Calculated properties

r2SCAN+rVV10, for one domain at 0 K predicts that GaN has an absolute c-axis piezoelectric strain coefficient d33 of 2.7 pC/N.